| formula | space group | theory | result |
|---|---|---|---|
| AgS2O5 | C2/c, No. 15 | rev-vdW-DF2 | volume of the unit cell 499.0 Å³; number of atoms in the cell 32 |
| LaPt4CuGa2 | R-3m | r²SCAN | unit cell volume (hexagonal axes, 24 atoms) 418.6 Å³ |
| Y2Cu2In | Immm, No. 71 | HISS | conventional cell volume (10 atoms) 214.4 Å³ |
| ordered In0.5Ga0.5Sb | P3m1, No. 156 | PBE | unit cell volume 133.0 Å³; number of atoms in the cell 4 |
| MgZnSe2 | P63mc | MACE-MPA-0+D3(BJ) (machine-learned potential) | unit cell volume 196.0 Å³; number of formula units Z 2; volume per atom 24.50 Å³ |
| Cd3Zn3S2Te4 | P3m1, No. 156 | LDA | cell volume V (12 atoms) 327.6 Å³ |
| In3GaAsSb3 | R3m, No. 160 | r²SCAN+rVV10 | unit cell volume (hexagonal axes) 755.1 Å³; number of formula units Z 3; volume per atom 31.46 Å³ |
| Ba2Cu2MnO2Se2 | I4/mmm, No. 139 | HSE06 | conventional cell volume (18 atoms) 340.0 Å³ |
| SrCa6 | R-3, No. 148 | HSEsol | unit cell volume (hexagonal axes, 21 atoms) 939.2 Å³; volume per atom 44.72 Å³ |
| Ba2WO5 | Pnma | PBEsol | volume of the conventional unit cell 479.7 Å³; number of atoms in the cell 32; volume per atom 14.99 Å³ |
| Na9RhSi6O18 | Pc, No. 7 | r²SCAN+rVV10 | conventional cell volume (Z = 2) 771.8 Å³ |
| CdSiF6 | Fm-3m, No. 225 | SevenNet-0 (machine-learned potential) | unit cell volume (32 atoms) 495.3 Å³; volume per atom 15.48 Å³ |
| CuSnO2 | P4mm, No. 99 | PBE+D3(BJ) | cell volume 61.14 Å³; number of atoms in the cell 4 |
| MgCa4O5 | I4/m, No. 87 | HSE06 | unit-cell volume 259.1 Å³; number of atoms in the cell 20; volume per atom 12.95 Å³ |
| Ag | Fm-3m | AM05 | volume of the conventional unit cell (4 atoms) 67.33 Å³ |
| Ga4N2PAs | Cm | MACE-MPA-0 (machine-learned potential) | unit cell volume 267.0 Å³; number of atoms in the cell 16 |